DFT results

orthorhombic Ga3Bi in No. 57
functional: r²SCAN+rVV10
magnetic moment: 0.00 μB per formula unit

Ca2MnIr4Ge3 in P-4m2
functional: r2SCAN
magnetic moment: 0.00 μB/formula unit

ilmenite ferrous titanate
functional: HSE06
magnetic moment: 4.0 μB per formula unit

tetragonal HfMn2H2 in No. 82
functional: r2SCAN
magnetic moment: 0.00 μB/formula unit

cubic Rb2AgFeF6 in No. 225
functional: r²SCAN+U
magnetic moment: 0.00 μB per formula unit

cubic CoCu3 in No. 221
functional: PBEsol
remark: another spin order may be lower
magnetic moment: 1.25 μB/formula unit

tetragonal GdRu2Si2 in No. 139
functional: LDA
magnetic moment: 7.07 μB/formula unit

tetragonal Y2WN2 in No. 129
functional: r2SCAN
total spin moment: 0.00 μB/formula unit

tetragonal Cu2TlSb2 in No. 139
functional: r²SCAN+rVV10
magnetic moment per formula unit: 0.00 μB

orthorhombic Mn5CoN2 in No. 65
functional: r2SCAN
total spin moment per formula unit: 0.00 μB

VSe2 in R3m
functional: r²SCAN+rVV10
remark: other calculations of this phase find no net moment
magnetic moment: 1.00 μB/formula unit

Pb(HCO2)2 in P21/c
functional: r2SCAN
magnetic moment: 0.00 μB per formula unit